DFT results

DFT-PBEsol gives Ni2SnSb in P-6m2 (+2.4% (0001) biaxial strain) an in-plane ρλ product of 7.921 10⁻¹⁶ Ω m², a product of resistivity and electron mean free path along the c direction of 18.65 10⁻¹⁶ Ω m², a total energy per atom referenced to zero strain of 12.36 meV/atom and a mean in-plane stress (negative in compression) of 5.062 GPa.
DFT (r2SCAN) gives Sc6As2P3Te in C2/m (remark: metallic, and in good metals electrons carry most of the heat) a B/G ratio of 1.45, a P-wave velocity VP of 6.40 km/s, a transverse speed of sound of 3.84 km/s, a Debye-averaged speed of sound of 4.24 km/s, a Debye temperature of 463 K and a glass limit of κ_lat of 1.0 W m⁻¹ K⁻¹.
DFT (r2SCAN) gives amorphous Zr66.7Fe33.3 (remark: a learned potential made the glass) a vibrational specific heat (harmonic, T = 100 K) of 0.224 J g⁻¹ K⁻¹, a vibrational specific heat (harmonic, T = 150 K) of 0.267 J g⁻¹ K⁻¹, a vibrational specific heat (harmonic, T = 200 K) of 0.286 J g⁻¹ K⁻¹, a vibrational specific heat (harmonic, T = 250 K) of 0.295 J g⁻¹ K⁻¹, a vibrational specific heat (harmonic, T = 300 K) of 0.301 J g⁻¹ K⁻¹ and a vibrational specific heat (harmonic, T = 400 K) of 0.306 J g⁻¹ K⁻¹.
DFT (r2SCAN) predicts that a (101) slab of LiBaYCd3Sb4 in P2_1/m has a surface energy of 0.35 J m-2.
PET-MAD-S 1.6 (machine-learned potential) predicts that Ca2SiO4 in I4/mmm (at 16 GPa) has an arithmetic mean of the Voigt and Reuss shear moduli of 133.9 GPa, a modulus of elasticity (Hill average) of 338.4 GPa, a stiffness matrix element C11 of 406.2 GPa, a stiffness matrix element C12 of 143.9 GPa, a stiffness matrix element C13 of 149.7 GPa and a stiffness matrix element C33 of 451.5 GPa. Measurements on Ca2SiO4 (phase not stated) at ambient pressure find a Young's modulus of 140 GPa.
r²SCAN+rVV10 with HSE06 band edges gives a Cu (100) contact to ML Bi2Se3 (remark: the sheet didn't stay whole; this method failed a lab check: a barrier's change between two contacts, against spectra) a p-type SBH of 1.609 eV.
DFT (r2SCAN) predicts that Ag2GeTeO6 in P-31c (T = 600 K) has a lattice thermal conductivity (kL) of 1.3 W m⁻¹ K⁻¹, an isotopically pure lattice thermal conductivity of 1.3 W m⁻¹ K⁻¹, a κph with boundary scattering for 100 nm grains of 1.3 W m⁻¹ K⁻¹, a lattice thermal diffusivity of 0.45 mm²/s, a volumetric heat capacity at constant volume of 2.99 MJ/(m³ K) and a mode-heat-capacity-weighted average anharmonic linewidth as a percentage of frequency of 7.0.
r²SCAN+rVV10 gives a (001) slab of AgInAl4Te8 in C2 (outermost layer a half-occupied layer of Te, subsurface Al, Te, Te and InAl, from the bulk band edges) a VBM depth below vacuum of 5.17 eV.
DFT (r2SCAN) gives La14InSn in P4/mmm a density of states at the Fermi level with spin-orbit coupling of 1.05 per eV per atom.
HSE06+SOC gives holes in Sr6YSc(BO3)6 in R-3 (remark: The holes are so heavy that they may hop rather than move in bands, which the calculation assumes) a S (300 K, doping 1e+18 cm⁻³) of 778 uV/K, a S (300 K, doping 1e+19 cm⁻³) of 579 uV/K, a S (300 K, doping 1e+20 cm⁻³) of 380 uV/K and a S (300 K, doping 1e+21 cm⁻³) of 178 uV/K.
DFT (r2SCAN) predicts that Ba2H2O2ClBr in P3m1 (with the lattice vectors of Sr2H2O2ClBr) (remark: without LO-TO splitting) has a highest phonon wavenumber at q = 0 (without LO–TO splitting) of 3801 cm^-1.
DFT-PBEsol gives NaScPb2O6 in R3 (remark: doubtful) a mean electronic dielectric constant ε∞ of 6.369 and a static refractive index n(0) averaged over directions of 2.524.
DFT (r2SCAN) predicts that MgPdAg in P6_3/mmc has an imaginary part of the interband dielectric function at 0.5 eV of 38, an imaginary part of the interband dielectric function at 0.75 eV of 14, an imaginary part of the interband dielectric function at 1 eV of 6.2, an imaginary part of the interband dielectric function at 1.25 eV of 3.5, an imaginary part of the interband dielectric function at 1.5 eV of 2.4 and an imaginary part of the interband dielectric function at 2 eV of 2.8.
DFT (r2SCAN) gives Ac2AgSbO6 in C2/m an electron effective mass mn* (density of states) of 0.37 m_e, a conduction band effective density of states Nc at 300 K of 5.6e+18 cm^-3, a gap to the next-higher conduction band of 2.07 eV, an effective mass of holes of 1.4 m_e, a valence-band density-of-states effective mass of 3.2 m_e and an effective density of states in the valence band at 300 K of 1.4e+20 cm^-3.
r²SCAN+rVV10 gives C10H9BrO5 in P-1 a second-order elastic constant C11 of 20.1 GPa, a second-order elastic constant C12 of 8.5 GPa, a second-order elastic constant C13 of 7.6 GPa, a second-order elastic constant C22 of 28.4 GPa, a second-order elastic constant C23 of 9.6 GPa and a second-order elastic constant C33 of 33.7 GPa.
DFT (r2SCAN) gives a (0001) slab of TiV3C2As2 in P3m1 a surface energy of 1.73 J m-2.